crystal & symmetry & case & method & remark & result & measured \\
\hline
Ba2PtCuAl4 & Amm2 & - & DFT-r2SCAN & - & elastic constant C$_{44}$ 20.8 GPa; elastic constant C$_{55}$ 24.0 GPa; elastic constant C$_{66}$ 55.4 GPa & - \\
TaLaSn$_2$O$_6$ & No. 148 & - & AM05 & - & directional harmonic mean hole mass ⟨1/m$_h$*⟩⁻¹ 0.680 mₑ & - \\
Ca$_3$Li$_4$Si$_2$N$_6$ & No. 12 & - & DFT-r2SCAN & - & per-atom electron population of the occupied Si(3p) states 1.1; centroid of the occupied Si 3p PDOS (E$_{VBM}$ = 0) -3.98 eV; per-atom electron population of the occupied N(2p) states 4.7; centroid of the occupied N 2p PDOS (E$_{VBM}$ = 0) -2.27 eV & - \\
magnetite (Fe$_3$O$_4$) & - & (311) surface plane, Fe-terminated, with 4 O beneath & DFT-r2SCAN & - & WF 4.5 eV & Fe3O4 (magnetite, Fd-3m): work function = 5.2 eV (approximate value) \\
SnLa$_2$SrO$_6$ & No. 148 & on the lattice of CaLa2SnO6 & DSH & - & computed band gap 6.9 eV & - \\
CuGe$_3$Se$_4$ & No. 31 & - & DFT-r2SCAN & - & mean atomic volume 23 Å^3/atom & - \\
AgZn2GaO4 & I-42m & Ag vacancy, in equilibrium with the phases into which the crystal would decompose & r²SCAN with HSE06 band edges & further charges may be stable & formation energy (charge 0, Fermi level at VBM) 1.09 eV; formation energy (charge -1, Fermi level at VBM) 1.93 eV & - \\
Zn$_3$Pd$_4$Y$_2$ & No. 64 & - & DFT-r2SCAN & - & ρλ figure of merit along the worst transport axis 36.8 ×10⁻¹⁶ Ω m² & - \\
EuVO$_8$Se$_2$ & No. 2 & - & DFT-HSE06 & - & computed band gap 2.5 eV & - \\
MgCoSnF6 & P312 & - & r²SCAN+U & - & distance to the convex hull 65 meV/atom; density 4.20 g/cm^3; E$_{form}$ (SOC) -2.808 eV/atom & - \\
SnGa$_2$CdAs$_4$ & No. 121 & at 300 K & r²SCAN+rVV10 & - & median phonon mean free path for heat conduction 190 nm; v$_{median}$ of heat-carrying phonons 2.3 km s⁻¹; median lifetime of heat-carrying phonons 82 ps & - \\
C6H3Cl2NO2 & P21/m & at 6 GPa & DSH & - & computed minimum direct band gap 4.101 eV & - \\